LaRh2Bi2 in P21/m; r²SCAN; enthalpy of formation -0.6 eV atom⁻¹